{"formula": "Ba2RuOF6", "sg": "Cc", "xc": "r2SCAN", "hole mass (along c) [m_e]": 0.058}